Computed values

Sr2PtHfO6 (P21/c)
functional: r2SCAN
distance to the convex hull: 0.0 meV/atom
atomisation energy per atom: 5.97 eV atom⁻¹
ρ: 8.27 g/cm3
formation energy per atom including spin-orbit coupling: -2.715 eV atom⁻¹

Sr2PI (R-3m), Na on Sr's site
functional: the study of a defect (r2SCAN, against HSE06's band edges, with one trapped carrier's self-interaction removed)
formation energy of the defect with the Fermi level at mid-gap, under growth conditions that favour it: 0.76 eV

orthorhombic La2MgRu intermetallic (Cmcm)
functional: r2SCAN+rVV10
ħω_p: 2.62 eV
rms band velocity at the Fermi level: 3.37 ×10⁵ m/s
figure of merit ρ_0λ: 26.3 ×10⁻¹⁶ Ω m²
lowest free-carrier plasma energy: 2.28 eV
max. plasma freq.: 2.88 eV
resistivity × MFP along the best axis: 22.2 ×10⁻¹⁶ Ω m²

orthorhombic scandium iridium silicide (Sc3IrSi3) (Pnma)
functional: r2SCAN
computed bandgap: 0.0 eV

CsLiSnS2 (C2/m)
functional: r2SCAN+rVV10
distance to the convex hull: 17 meV/atom
atomisation energy per atom: 3.54 eV atom⁻¹
ρ: 3.85 g/cm3
formation energy per atom including spin-orbit coupling: -1.134 eV atom⁻¹

hexagonal strontium copper germanide (SrCuGe) (P-6m2)
functional: r2SCAN
ρλ along the worst axis: 38.1 ×10⁻¹⁶ Ω m²

orthorhombic Ge5Si4C (Imm2)
functional: r2SCAN
ρ: 4.251 g/cm3
average nearest-neighbor distance: 2.289 Å
lattice parameter a: 3.766 Å
b-axis lattice constant: 3.767 Å
c lattice constant: 26.85 Å
average of the 4 shortest interatomic distances from the Ge site: 2.387 Å

hexagonal Mn3Sr4Ge3O15 (P63/m)
functional: r2SCAN+U
strontium 4d density of states at the Fermi energy per eV per strontium atom: 0.007
manganese 3d density of states at the Fermi energy per eV per manganese atom: 0.55
germanium 4s density of states at the Fermi energy per eV per germanium atom: 0.002
germanium 4p density of states at the Fermi energy per eV per germanium atom: 0.015
oxygen 2p density of states at the Fermi energy per eV per oxygen atom: 0.11

ScHfBi (I4/mmm)
functional: r2SCAN
volume: 24 Å³/atom

cubic LuCu4Au intermetallic (F-43m)
functional: HSE06
volume: 15 Å³/atom

Fm-3m Ir (100)/P-4m2 AlInAs2 (001) [zincblende (100)] interface
functional: r2SCAN+rVV10
remark: this method failed a lab check: work of separation
ideal work of separation (W_sep): 2.77 J m-2

monoclinic GeSiON2 (P21), T = 300 K
functional: r2SCAN
lattice thermal conductivity along the a axis: 41 W/(m·K)
LTC along the b-axis: 54 W/(m·K)
κ_lat (c axis): 39 W/(m·K)

monoclinic In2Sn5Bi2 intermetallic (C2/m)
functional: r2SCAN+rVV10
ε′(633 nm): -31
imaginary permittivity ε″ at 633 nm: 32

Ta3CoAl2N (Fd-3m)
functional: r2SCAN
total magnetic moment per atom: 0.0 μ_B/atom

amorphous O0.5714Al0.2857Mg0.1429, B_Al center, averaged over sites
functional: r2SCAN
remark: the same calculation in HSE06 failed its lab check; a learned potential made the glass
donor level (0/+1) above E_v: -0.02 eV
acceptor level (-1/0) above E_v: 4.55 eV

monoclinic thallium lead protactinium bromide (Tl2PbPaBr8) (P2/m)
functional: r2SCAN+rVV10
μ_0M_s: 0.025 T